Calculated properties

Ti6FeAs2 (P-62m) was studied in r2SCAN, where its shear modulus equals 79.1 GPa, its Young's modulus equals 200 GPa, its Poisson ratio equals 0.26, its density equals 5.86 g/cm³, its hydrostatic bulk modulus equals 139 GPa and its universal anisotropy index equals 0.28. As measured, Cr2N (hexagonal, P-31m) has a Young's modulus of 313.8 GPa. Cr2N (Pbcn) was studied in r2SCAN, where its shear modulus equals 127 GPa and its Young's modulus equals 300 GPa. Rh2ZnAl (Fm-3m) was studied in r2SCAN, where its shear modulus equals 106 GPa, its Young's modulus equals 272 GPa, its Poisson ratio equals 0.28, its density equals 9.37 g/cm³, its hydrostatic bulk modulus equals 208 GPa and its universal anisotropy index equals 0.09. V3W2Cr4 (P-3m1) was studied in r2SCAN, where its shear modulus equals 102 GPa, its Young's modulus equals 270 GPa, its Poisson ratio equals 0.33, its density equals 10.4 g/cm³, its hydrostatic bulk modulus equals 259 GPa and its universal anisotropy index equals 0.65. Ta4Pd (Fmmm) was studied in r2SCAN, where its shear modulus equals 54.6 GPa, its Young's modulus equals 151 GPa, its Poisson ratio equals 0.38, its density equals 15.9 g/cm³, its hydrostatic bulk modulus equals 205 GPa and its universal anisotropy index equals 1.4. Within r2SCAN, Zr4RhSi (P4/mcc) is found to have a shear modulus of 35 GPa and a Young's modulus of 97 GPa. Within PBEsol, La2ZnGeC6 (P-6m2) is found to have a shear modulus of 80 GPa and a Young's modulus of 201 GPa. CaBiCuSe3 (P2_1/m) was studied in r2SCAN+rVV10, where its shear modulus equals 22.6 GPa, its Young's modulus equals 59.2 GPa, its Poisson ratio equals 0.31, its density equals 6.18 g/cm³, its hydrostatic bulk modulus equals 51.4 GPa and its universal anisotropy index equals 1.2. Within r2SCAN, Ca2Pt2Si (C2/c) is found to have a shear modulus of 41.2 GPa, a Young's modulus of 107 GPa, a Poisson ratio of 0.30, a density of 8.01 g/cm³, a hydrostatic bulk modulus of 85.8 GPa and a universal anisotropy index of 0.63. Mg5Pd4Al (P4/mmm) was studied in r2SCAN, where its shear modulus equals 31.9 GPa, its Young's modulus equals 85.5 GPa, its Poisson ratio equals 0.34, its density equals 5.86 g/cm³, its hydrostatic bulk modulus equals 89.8 GPa and its universal anisotropy index equals 5.4. Na3Fe(SO4)3 (R-3) was studied in r2SCAN+U, where its shear modulus equals 19.6 GPa, its Young's modulus equals 51.4 GPa, its Poisson ratio equals 0.31, its density equals 2.91 g/cm³, its hydrostatic bulk modulus equals 44.8 GPa and its universal anisotropy index equals 1.0. SrEr2O4 (Pnma) was studied in r2SCAN, where its shear modulus equals 74.4 GPa, its Young's modulus equals 188 GPa, its Poisson ratio equals 0.26, its density equals 8.13 g/cm³, its hydrostatic bulk modulus equals 128 GPa and its universal anisotropy index equals 0.16. Within r2SCAN+rVV10, Mg3In2Te6 (C2) is found to have a shear modulus of 14 GPa and a Young's modulus of 35 GPa. In experiments on RhSe2 (pyrite, Pa-3), the density is 8.012 g/cm³ (powder, X-ray density). rhodium diselenide (RhSe2) (Pnma) was studied in r2SCAN, where its shear modulus equals 47.9 GPa, its Young's modulus equals 124 GPa, its Poisson ratio equals 0.30, its density equals 7.34 g/cm³, its hydrostatic bulk modulus equals 102 GPa and its universal anisotropy index equals 0.24. Within r2SCAN, CaMn2Ge2 (I4/mmm) is found to have a shear modulus of 48.0 GPa, a Young's modulus of 116 GPa, a Poisson ratio of 0.21, a density of 5.19 g/cm³, a hydrostatic bulk modulus of 66.5 GPa and a universal anisotropy index of 0.20. MgPtF6 (C2/m) was studied in r2SCAN+rVV10, where its shear modulus equals 28.2 GPa, its Young's modulus equals 71.4 GPa, its Poisson ratio equals 0.27, its density equals 5.68 g/cm³, its hydrostatic bulk modulus equals 37.8 GPa and its universal anisotropy index equals 6.1. Within r2SCAN, V4ZnGeC2 (P-6m2) is found to have a shear modulus of 113 GPa, a Young's modulus of 280 GPa, a Poisson ratio of 0.24, a density of 6.43 g/cm³, a hydrostatic bulk modulus of 181 GPa and a universal anisotropy index of 0.08. YCrS3 (Pnma) was studied in r2SCAN, where its shear modulus equals 48.0 GPa, its Young's modulus equals 122 GPa, its Poisson ratio equals 0.28, its density equals 4.13 g/cm³, its hydrostatic bulk modulus equals 89.6 GPa and its universal anisotropy index equals 0.40. Within r2SCAN+rVV10, CdZnTe2 (R3m) is found to have a shear modulus of 17.9 GPa, a Young's modulus of 47.5 GPa, a Poisson ratio of 0.33, a density of 5.74 g/cm³, a hydrostatic bulk modulus of 46.1 GPa and a universal anisotropy index of 0.83. bismuth cobaltate (BiCoO3) (Pnma) was studied in r2SCAN+U, where its shear modulus equals 68.7 GPa, its Young's modulus equals 181 GPa, its Poisson ratio equals 0.32, its density equals 8.90 g/cm³, its hydrostatic bulk modulus equals 164 GPa and its universal anisotropy index equals 0.21. La2Co3NiP4 (P-4m2) was studied in r2SCAN, where its shear modulus equals 87.0 GPa, its Young's modulus equals 217 GPa, its Poisson ratio equals 0.25, its density equals 6.97 g/cm³, its hydrostatic bulk modulus equals 143 GPa and its universal anisotropy index equals 0.23. BaSrAs2 (Cm) was studied in r2SCAN+rVV10, where its shear modulus equals 21.2 GPa, its Young's modulus equals 54.0 GPa, its Poisson ratio equals 0.27, its density equals 5.04 g/cm³, its hydrostatic bulk modulus equals 39.6 GPa and its universal anisotropy index equals 0.75. Ca2Rh4IrB4 (Fmmm) was studied in r2SCAN, where its shear modulus equals 93.8 GPa, its Young's modulus equals 240 GPa, its Poisson ratio equals 0.28, its density equals 8.06 g/cm³, its hydrostatic bulk modulus equals 183 GPa and its universal anisotropy index equals 0.20. Within r2SCAN, Sr4Ru3O10 (Cmce) is found to have a shear modulus of 67 GPa.